Simulation summary

Crystal	Space group	Case	Theory	E_sol(Os) [eV]	Solution energy of Os at the solubility limit [eV]	Change in crystal volume on incorporating a single osmium impurity [Å³]
NbGe	P213	osmium dissolved at low concentration	r2SCAN meta-GGA	0.09	0.12	-6.5